Y5Sn2Bi2 in Cmce, no. 64 by r²SCAN+rVV10 => magnetic moment per atom 0.1 Bohr magnetons per atom
LiPuF6 in R-3, no. 148 by r²SCAN => saturation magnetization 0.32 T
tetragonal PbTiO3(100)/orthorhombic Sn2S3(101) stack by r²SCAN+rVV10 with HSE06 band edges => valence band offset (PbTiO3 relative to Sn2S3) -1.26 eV, conduction band offset (PbTiO3 relative to Sn2S3) 0.38 eV
LaAs2P3 in P2_1/m, no. 11, hole transport by r²SCAN with spin–orbit coupling (remark: The undoped crystal's own electrons and holes change the coefficient by 10 μV/K or more up to 10²⁰ per cm³ at 300 K, up to 10²⁰ at 600 K and up to 10²⁰ at 900 K, and the second set's often at heavier doping and lower temperature too. Those values, of which some even have their sign reversed, hang on the overlap, and on giving electrons and holes the same relaxation time. r2SCAN can close a real gap. HSE06 gives these bands a gap of 0.09 eV) => thermopower at 900 K for a doping level of 1e+20 cm⁻³ 35 μV/K, thermopower at 900 K for a doping level of 1e+21 cm⁻³ 74 μV/K
molybdenum(IV) telluride in P-6m2, no. 187 by HSE06 with spin–orbit coupling => intrinsic a-axis conductivity per unit relaxation time (σa/τ) at T = 600 K 0.00017 ×10¹⁸ per Ω m s, intrinsic a-axis conductivity per unit relaxation time (σa/τ) at T = 900 K 0.014 ×10¹⁸ per Ω m s
Ce2OS2 in Pnma, no. 62 by HSE06 => calculated band gap 2.4 eV
Mg3Zn2Al in Fd-3m, no. 227 by r²SCAN => elastic stiffness C11 111 GPa, elastic stiffness C12 35.1 GPa, elastic stiffness C44 33.8 GPa
Sr3Pt2Ge4 in C2/m, no. 12 by r²SCAN => shear modulus 34.2 GPa, elastic modulus (E) 87.6 GPa, Poisson ratio (ν) 0.28, theoretical density 7.08 g/cm³, modulus of hydrostatic compression 63.0 GPa, A^U 0.51
Zr4N4BrClI2 in Fmm2, no. 42 by r²SCAN+D3(BJ) => ΔH_mix relative to Zr2N2BrI (Pmm2) and Zr2N2ClI (Pmm2) 0.051 meV per atom
TiMoSb4 in Cm, no. 8 by r²SCAN => number of electrons in occupied 3d states per Ti atom 3.0, EF-referenced center of mass of the occupied Ti 3d partial DOS -1.65 eV, number of electrons in occupied 4d states per Mo atom 5.5, EF-referenced center of mass of the occupied Mo 4d partial DOS -2.48 eV, number of electrons in occupied 5s states per Sb atom 1.6, EF-referenced center of mass of the occupied Sb 5s partial DOS -9.59 eV
PdNpCl6 in C2/m by r²SCAN+rVV10 => E above hull 38 meV per atom, cohesive energy per atom 3.75 eV per atom, theoretical density 4.31 g/cm³, heat of formation with spin-orbit effects included -1.591 eV per atom
Sc8InS4 in I4/m, no. 87 by r²SCAN => a-axis plasma energy 1.6 eV, ħω_p,c 2.6 eV
SiS2-type beryllium dichloride, H_i center by HSE06 => (+/-) defect level above the top of the valence band 3.74 eV, (+/-) defect level below the bottom of the conduction band 4.11 eV
CaIn2SnBr6 in R3, no. 146 by r²SCAN+rVV10 => hole effective mass mh* in the (001) plane 1.3 m_e, effective hole mass along the crystallographic c axis 2.2 m_e
TlOF in Pnma by r²SCAN => conduction-band effective mass 0.32 m_e
CsFeScTe3 in P21/m by r²SCAN+rVV10 shifted to the HSE06 gap => refractive index extrapolated to infinite wavelength 2.70, electronic part of the relative permittivity (εel) 7.30, real part of the complex refractive index at 589 nm 2.85, Δn(λ → ∞) 0.539, birefringence value (Δn) at λ = 589 nm 0.630, direct absorption edge (α = 1 μm⁻¹) 1.46 eV
BaSrPbRuO6 in F-43m, no. 216 by PBEsol+DMFT (remark: not the ground state) => maximum long-time d-shell magnetic moment in the paramagnetic phase 2.619 μB, largest equal-time local magnetic moment of any d shell 2.898 μB
Ta3Ni5Sb5 in C2 by r²SCAN => energy separation between the two highest valence bands 0.19 eV
rhombohedral dibismuth triselenide by HSE06+D3 => E_f -0.4 eV per atom [experiment: formation enthalpy = -140.2 kJ/mol (298 K)]
La2SH4 in R-3m, no. 166 by PET-OMat-S+D3(BJ) (machine-learned potential) => cell volume per atom 14 A^3/atom
BeSeO3·H2O in P2_12_12_1, no. 19, Be_i center, defect formation energy minimized over growth conditions by r²SCAN with HSE06 band edges => formation energy with the Fermi level at midgap 3.89 eV
RbCuNpSe3 in Cmcm, no. 63 by r²SCAN+rVV10 => spacing between the uppermost valence band and the next one of like spin 0.00 eV
In2GaAl2P5 in R3m, no. 160, at a pressure of 1 GPa by PET-OMat-S (machine-learned potential) => wavenumber of the lowest-lying optical phonon at the Brillouin zone centre (negative if imaginary) 44.04 cm⁻¹
C4H12O3P2 in C2/c by r²SCAN+rVV10 => conduction-band effective mass 0.62 m_e
BaCrV2O8 in P-3m1, no. 164 by HSE06 => calculated smallest direct gap 2.35 eV
BaPtAg2 in R3m, no. 160 by r²SCAN => lightness (L*) 71, CIE a* 3, b* (CIELAB color) -3, C* 5
Sc2Hf3N4 in P-3m1, no. 164 by HSEsol+SOC => density of states within about 0.2 eV of the Fermi energy 0.219 states/eV per atom
Ba2MgGa7 in P-4m2, no. 115 by r²SCAN => interband contribution to ε2 at 3 eV 17, interband contribution to ε2 at 5 eV 5.6
AlTiO3 in P1 by r²SCAN+U and HSE06 (remark: signs depend on the cell's orientation) => piezoelectric modulus d11 -2.1 pC/N, piezoelectric modulus d12 -0.2 pC/N, piezoelectric modulus d13 0.8 pC/N, piezoelectric modulus d14 -4.0 pC/N, piezoelectric modulus d15 -1.0 pC/N, piezoelectric modulus d16 -0.5 pC/N
cadmium orthosilicate in R-3, no. 148 by r²SCAN+rVV10 => shear modulus 15 GPa, elastic modulus (E) 40 GPa
LaPt2GaAl in P4/nmm, no. 129 by r²SCAN => size of the Ga NMR quadrupolar coupling CQ 8.25 MHz, highest-frequency Ga NQR line 4.13 MHz, electric field gradient Vzz at Al -1.08 ×10²¹ V/m², asymmetry parameter of the electric field gradient at Al 0.00, size of the Al NMR quadrupolar coupling CQ 3.82 MHz, highest-frequency Al NQR line 1.15 MHz
VNi2Pd in I4/mmm, no. 139 by r²SCAN => resistivity × MFP, worst axis 16.0 ×10⁻¹⁶ Ω m²